Computed values

Q: What does DFT (r2SCAN) give for SrCa$_{2}$PdN (space group P4/mmm)?
A: The energy above the convex hull is 108 meV per atom, the cohesive energy per atom is 3.64 eV atom⁻¹, the DOS at E$_{F}$ is 0.42 per eV per atom, the bare linear specific-heat coefficient γ$_{b}$ is 5.00 mJ/(mol K²) and the ρ$_{calc}$ is 4.07 g/cm^3.

Q: What does DFT (r2SCAN) give for La$_{2}$GdMg$_{3}$Rh$_{2}$Pt (space group Amm2)?
A: The energy above the convex hull is 4 meV per atom, the cohesive energy per atom is 4.46 eV atom⁻¹, the DOS at E$_{F}$ is 0.56 per eV per atom, the bare linear specific-heat coefficient γ$_{b}$ is 11.79 mJ/(mol K²), the ρ$_{calc}$ is 7.54 g/cm^3 and the ΔH$_{f}$ (incl. SOC) is -0.725 eV atom⁻¹.

Q: What does DFT (r2SCAN) give for Ba2Pt6AsP (space group R-3m)?
A: The energy above the convex hull is 53 meV per atom, the cohesive energy per atom is 5.24 eV atom⁻¹, the DOS at E$_{F}$ is 0.43 per eV per atom, the bare linear specific-heat coefficient γ$_{b}$ is 10.1 mJ/(mol K²), the ρ$_{calc}$ is 12.29 g/cm^3 and the ΔH$_{f}$ (incl. SOC) is -0.749 eV atom⁻¹.

Q: What does DFT (r2SCAN) give for Zr2Pt2GaSb (space group I-42d)?
A: The vibrational entropy at 50 K is 19.8 J/(mol K), the vibrational entropy at 100 K is 70.2 J/(mol K), the vibrational entropy at 200 K is 153.6 J/(mol K), the vibrational entropy at 298 K is 208.8 J/(mol K), the vibrational entropy at 600 K is 310.8 J/(mol K) and the vibrational entropy at 1000 K is 386.4 J/(mol K).

Q: What does DFT (r2SCAN) give for Ba$_{3}$Sr$_{4}$Ca$_{2}$ (space group C2/m)?
A: The energy above the convex hull is 16 meV per atom, the cohesive energy per atom is 1.94 eV atom⁻¹, the DOS at E$_{F}$ is 0.85 per eV per atom, the bare linear specific-heat coefficient γ$_{b}$ is 18.09 mJ/(mol K²) and the ρ$_{calc}$ is 2.75 g/cm^3.

Q: What does DFT (r2SCAN) give for MnPt$_{2}$Zn$_{6}$ (space group C2/m)?
A: The energy above the convex hull is 64 meV per atom, the cohesive energy per atom is 2.96 eV atom⁻¹, the DOS at E$_{F}$ is 0.26 per eV per atom, the bare linear specific-heat coefficient γ$_{b}$ is 5.58 mJ/(mol K²), the ρ$_{calc}$ is 10.88 g/cm^3 and the ΔH$_{f}$ (incl. SOC) is -0.348 eV atom⁻¹.

Q: What does r2SCAN+rVV10 give for In3GaSb4 (space group I-42m)?
A: The C$_{v}$(50 K) is 87.2 J/(mol K), the C$_{v}$(100 K) is 149.6 J/(mol K), the C$_{v}$(200 K) is 184.0 J/(mol K), the C$_{v}$(298 K) is 192.0 J/(mol K), the C$_{v}$(600 K) is 197.6 J/(mol K) and the C$_{v}$(1000 K) is 199.2 J/(mol K).

Task: estimate the DFT (r2SCAN) result for Sr$_{2}$AgO$_{2}$F$_{2}$ (space group I4/mmm).
Answer: energy above the convex hull 11 meV per atom, cohesive energy per atom 4.74 eV atom⁻¹, DOS at E$_{F}$ 0.08 per eV per atom, bare linear specific-heat coefficient γ$_{b}$ 1.26 mJ/(mol K²) and ρ$_{calc}$ 5.41 g/cm^3

Q: What does DFT (r2SCAN) give for BeO (space group P42/mnm)?
A: The C$_{v}$(50 K) is 0.4 J/(mol K), the C$_{v}$(100 K) is 3.0 J/(mol K), the C$_{v}$(200 K) is 14.6 J/(mol K), the C$_{v}$(298 K) is 25.4 J/(mol K), the C$_{v}$(600 K) is 41.0 J/(mol K) and the C$_{v}$(1000 K) is 46.4 J/(mol K).
When BeO (P63mc) is measured, the heat capacity is 25.76 J/(mol K) (300 K).

Q: What does r2SCAN+rVV10 give for ordered W$_{0.25}$Mo$_{0.75}$SeS (space group P3m1)?
A: The vibrational entropy at 50 K is 5.1 J/(mol K), the vibrational entropy at 100 K is 19.2 J/(mol K), the vibrational entropy at 200 K is 50.7 J/(mol K), the vibrational entropy at 298 K is 75.3 J/(mol K), the vibrational entropy at 600 K is 124.2 J/(mol K) and the vibrational entropy at 1000 K is 161.7 J/(mol K).

Task: estimate the DFT (r2SCAN) result for TaRhPtCu (space group I$\bar{4}$m2).
Answer: energy above the convex hull 0.0 meV per atom, cohesive energy per atom 6.34 eV atom⁻¹, DOS at E$_{F}$ 0.37 per eV per atom, bare linear specific-heat coefficient γ$_{b}$ 3.52 mJ/(mol K²), ρ$_{calc}$ 15.61 g/cm^3 and ΔH$_{f}$ (incl. SOC) -0.601 eV atom⁻¹

Task: estimate the DFT (r2SCAN) result for BiMnPtO6 (space group P42nm).
Answer: energy above the convex hull 140 meV per atom, cohesive energy per atom 4.29 eV atom⁻¹, DOS at E$_{F}$ 0.15 per eV per atom, bare linear specific-heat coefficient γ$_{b}$ 3.15 mJ/(mol K²), ρ$_{calc}$ 8.81 g/cm^3 and ΔH$_{f}$ (incl. SOC) -1.114 eV atom⁻¹

Q: What does DFT (r2SCAN) give for Gd$_{2}$GeO$_{5}$ (space group C2/c)?
A: The vibrational entropy at 50 K is 16.0 J/(mol K), the vibrational entropy at 100 K is 52.0 J/(mol K), the vibrational entropy at 200 K is 122.4 J/(mol K), the vibrational entropy at 298 K is 179.2 J/(mol K), the vibrational entropy at 600 K is 300.0 J/(mol K) and the vibrational entropy at 1000 K is 396.8 J/(mol K).

Q: What does PBEsol+DMFT give for Ta3TiSi4 (space group Cmc21)?
A: The γ$_{el}$ is 11.328 mJ/(mol K²).

Task: estimate the DFT (r2SCAN) result for inverse Heusler Mn$_{2}$NiGa (space group F$\bar{4}$3m).
Answer: energy above the convex hull 33 meV per atom, cohesive energy per atom 3.74 eV atom⁻¹, DOS at E$_{F}$ 0.49 per eV per atom, bare linear specific-heat coefficient γ$_{b}$ 4.64 mJ/(mol K²) and ρ$_{calc}$ 7.64 g/cm^3

Task: estimate the DFT (r2SCAN) result for Y5Co2Sn (space group I4/mcm).
Answer: energy above the convex hull 41 meV per atom, cohesive energy per atom 4.48 eV atom⁻¹, DOS at E$_{F}$ 0.46 per eV per atom, bare linear specific-heat coefficient γ$_{b}$ 8.72 mJ/(mol K²), ρ$_{calc}$ 5.59 g/cm^3 and ΔH$_{f}$ (incl. SOC) -0.314 eV atom⁻¹